Formula & Space group & Functional & Np-projected spin moment magnitude from a calculation with spin-orbit coupling [μ_B] & Total spin moment (SOC included) [μB per formula unit] \\
\hline
Cl8 Cu3 Np1 & P-1 & r²SCAN+rVV10 & 2.77 & 1.88 \\